r2SCAN+U run on Fe₇Ca₃Si₆O₂₄ in C2 finished: lowest optical phonon frequency at Γ = 53 cm⁻¹